Calculated properties

Compound & Symmetry & Theory & Remark & Total magnetic moment [μB per formula unit] \\
\hline
CsRh$_{4}$Si$_{2}$Zn$_{2}$ & P4/mmm & DFT-r2SCAN & - & 0.00 \\
Tl2O3 & Pbcn & DFT-r2SCAN & - & 0.00 \\
Fr$_{2}$KO$_{14}$Si$_{4}$U$_{2}$ & Cmmm & r²SCAN+U & - & 0.00 \\
AlBr$_{3}$Cl$_{4}$Te & P2$_{1}$3 & r²SCAN+D4 & - & 0.00 \\
AuCa$_{2}$F$_{8}$La & I4/mmm & DFT-r2SCAN & - & 0.00 \\
Hg9Te & P21 & DFT-PBEsol & - & 0.00 \\
AsLiTe$_{2}$ & I4$_{1}$/amd & r²SCAN+rVV10 & - & 0.00 \\
CoGa$_{2}$MgRh$_{4}$ & P4/mmm & DFT-r2SCAN & doubtful: the run may have ended in a false, metastable or unconverged electronic or spin state; another spin order may be lower & 3.26 \\
Ta4PtC3 & P63/mmc & DFT-PBEsol & - & 0.00 \\
RuS$_{6}$V$_{3}$ & P6$_{3}$22 & DFT-r2SCAN & - & 0.00 \\
AgBaC$_{4}$Rb & I4mm & DFT-r2SCAN & - & 0.00 \\
AcAl$_{3}$Pt & I4mm & DFT-r2SCAN & - & 0.00 \\
double perovskite Ba$_{2}$InO$_{6}$Sb & - & DFT-HSE06 & - & 0.00 \\
Ω-MoU$_{2}$ & - & r²SCAN+rVV10 & - & 0.00 \\
SrHg4Cd & P-6 & DFT-r2SCAN & - & 0.00 \\
Al$_{4}$NiY & Cmcm & DFT-r2SCAN & - & 0.00 \\
Co$_{6}$GeSiTa & P-6 & DFT (LDA) & another spin order may be lower & 1.5 \\
AlB$_{2}$Fe$_{2}$ MAB phase & - & DFT-HSE06 & - & 3.10 \\
Cu$_{2}$Ga$_{2}$SeTe$_{3}$ & C2 & DFT-r2SCAN & - & 0.00 \\
Gd$_{5}$Pd$_{2}$ & C2/c & DFT-r2SCAN & - & 40.0 \\
Cr$_{5}$Eu$_{2}$O$_{10}$ & P-1 & DFT-r2SCAN & the magnetic order is undecided & 10.00 \\
Cu$_{9}$Fe$_{10}$LiO$_{20}$ & P2/m & r²SCAN+U & the magnetic order is undecided & 0.00 \\
LaOsO4 & P21/c & DFT-r2SCAN & - & 0.00 \\
AgCu$_{2}$Zn$_{3}$ & Immm & DFT-r2SCAN & - & 0.00 \\